compound & symmetry & case & functional & remark & result & expt. \\
\hline
Y$_5$CoTe$_4$ & I4/m & - & r2SCAN+rVV10 shifted to the HSE06 gap & - & theoretical absorption edge offset above E$_g$ 0.10 eV; direct absorption onset at α = 10 μm⁻¹ 1.08 eV; coefficient of direct absorption for 589 nm light 26 per μm; theoretical maximum power conversion efficiency of a 0.5 μm thick solar cell from direct absorption 13.6 % & - \\
RbNaCdSe$_2$ & P3m1 & - & hybrid DFT (HSE06) & - & theoretical band gap 1.6 eV & - \\
cinnabar-type mercury telluride & - & - & PET-OMAD-S (machine-learned potential) & - & softest optical mode frequency at q = 0 (negative if unstable) 18.17 1/cm & - \\
LiYMgWN$_4$ & Pna2$_1$ & - & DFT (r2SCAN) & - & electronic dielectric permittivity ε$_{el}$ (r2SCAN meta-GGA) 5.09 & - \\
beta-gallium(III) oxide & C2/m & Ga–O antisite pair, charge: 0 & DFT (r2SCAN) & ends as another defect, in which an exchanged atom lies far from the site that it was given & formation energy of a close antisite pair 12.54 eV & - \\
Ba$_4$Ir$_3$TaO$_{12}$ & R$\bar{3}$m & - & DFT (r2SCAN) & - & formation energy per atom -2.3 eV/atom & - \\
ordered Ta$_5$Mo$_{0.5}$W$_{0.5}$ & P$\bar{1}$ & - & PET-OMat-S (machine-learned potential) & - & transverse wave speed c$_T$ in a polycrystalline solid 1.603 km s⁻¹; θ$_D$ from the mean sound velocity 206.7 K & - \\
Bi$_4$Cu$_4$S$_9$ & Pnma & - & hybrid DFT (HSE06) & - & theoretical band gap 1.6 eV & - \\
Sc4Ga3Al & Pmm2 & - & DFT (r2SCAN) & - & magnetic moment 0.1 Bohr magnetons per atom & - \\
Cu6AlGe & Pmm2 & - & DFT (r2SCAN) & - & average volume per atom 12 Å3/atom & - \\
Hg$_4$SSe$_2$Te & C2/m & in the unit cell of Sn$_4$SSe$_2$Te & PET-OMAD-S (machine-learned potential) & - & softest optical mode frequency at q = 0 (negative if unstable) -81.41 1/cm & - \\
AuSn$_4$(010) (Ccce) deposited on lanthanum phosphide (100) (Fm$\bar{3}$m) & - & - & r2SCAN+rVV10 & - & d$_{min}$ (film–substrate) 2.42 Å; interface dipole barrier 0.94 eV & - \\
La2CuInSe4 & Cmcm & - & hybrid DFT (HSE06) & - & theoretical smallest direct gap 1.55 eV; theoretical band gap in the presence of spin-orbit coupling 1.35 eV & - \\
Pd$_2$Pt$_3$Ga$_2$ & C2/m & - & DFT (r2SCAN) & - & reflectivity for light of wavelength 450 nm 55 %; reflectivity for light of wavelength 550 nm 60 %; reflectivity for light of wavelength 633 nm 61 %; reflectivity for light of wavelength 650 nm 62 % & - \\
La3Mn2Sb3O14 & R-3m & - & hybrid DFT (HSE06) & - & theoretical smallest direct gap 2.45 eV; theoretical band gap in the presence of spin-orbit coupling 2.45 eV & - \\
Ca8Mg2Ag & C2/m & - & DFT (r2SCAN) & - & number of 4d electrons per silver atom in filled states 9.9; centre of gravity of the occupied Ag 4d states with respect to the Fermi energy -4.96 eV & - \\
Rb$_2$KFeF$_6$ & Fm$\bar{3}$m & - & hybrid DFT (HSE06) & - & theoretical smallest direct gap 6.45 eV & - \\
Ca2MgIr3Si4 & P-4m2 & - & DFT (r2SCAN) & - & modulus of the magnesium nuclear quadrupole coupling e²Qq/h 5.34 MHz; position of the highest-frequency peak in the magnesium NQR spectrum 1.60 MHz & - \\
MgCdZn2S4 & Cm & +2.4% biaxial strain in the (001) plane, other dimensions held & hybrid DFT (HSE06) & - & theoretical smallest direct gap 2.915 eV & - \\
β-indium monoselenide & P6$_3$/mmc & - & DFT (r2SCAN) & - & bulk modulus B$_0$ 19 GPa & InSe (γ, R3m): bulk modulus 24 GPa (single crystal, single-crystal XRD) \\
anti-Ruddlesden–Popper Ca4As2O & I4/mmm & - & HSE06 + SOC & - & intrinsic electron or hole concentration at 900 K 4e+14 cm^-3 & - \\
Li$_6$PO$_5$I & F$\bar{4}$3m & - & DFT (r2SCAN) & - & static relative permittivity 8 & - \\
Ti$_2$Ru$_3$Sb$_2$ & R3m & T = 300 K & DFT (r2SCAN) & - & frequency at which the normalised accumulated lattice thermal conductivity reaches 50% 76 1/cm; frequency at which the normalised accumulated lattice thermal conductivity reaches 90% 157 1/cm & - \\
Sr6Mn5O16 & Cmce & - & r2SCAN+U & - & bulk modulus B$_0$ 103 GPa & - \\
Ca$_2$NiPtO$_6$ & C2/m & - & r2SCAN+U & - & mean atoms-in-molecules (AIM) charge on Ca 1.62 e; mean atoms-in-molecules (AIM) charge on Ni 1.41 e; mean atoms-in-molecules (AIM) charge on Pt 1.90 e; mean atoms-in-molecules (AIM) charge on O -1.09 e & - \\
CoPt(001) (P4/mmm)/cadmium selenide (100) (F$\bar{4}$3m) stack & - & - & r2SCAN+rVV10 with HSE06 band edges & this method failed a lab check: a barrier's change between two metals on one substrate & n-type Schottky barrier height 0.40 eV; p-type Schottky barrier height 0.99 eV & - \\
AgSO4 & P-1 & +3% biaxial strain in the (010) plane & AM05 & - & DOS near E$_F$ (about ±0.4 eV) 0.315 states/eV per atom & - \\
lead chlorofluoride (001) (P4/nmm)/BaCu$_2$O$_2$(001) (I4$_1$/amd) & - & - & r2SCAN+rVV10 with HSE06 band edges & - & valence band offset ΔE$_v$ (positive if lower in BaCu$_2$O$_2$) -2.95 eV; conduction band offset ΔE$_c$ (positive if lower in BaCu$_2$O$_2$) -1.24 eV & - \\
ordered Rb$_{0.5}$K$_{0.5}$N$_3$ & I422 & - & GW (G0W0@r2SCAN) & - & theoretical band gap 7.3 eV & - \\
two-layer Au$_2$Se$_3$O$_{10}$ & - & - & r2SCAN+rVV10 & - & work of adhesion (W$_{ad}$) 0.389 J m-2; shear stiffness 33.0 GPa/nm; vertical distance between the layers' facing surface atoms 0.291 Å & - \\
AgNi$_7$ & P4/mmm & - & PBEsol+DMFT & - & largest persistent d-electron local moment in the paramagnet 0.375 Bohr magnetons; instantaneous d-shell moment (maximum over sites) 1.044 Bohr magnetons; effective mass enhancement 2.409 & - \\
GaAlTe$_3$ & Cc & (021) facet & DFT (r2SCAN) & - & γ$_{surf}$ 0.4 J m-2 & - \\